Calculated properties

189Os Mössbauer spectroscopy of Na5O12Os3 (No. 157) was studied in DFT-r2SCAN, where its isomer shift against a source of ¹⁸⁹Ir (Os) equals -1.62 mm/s.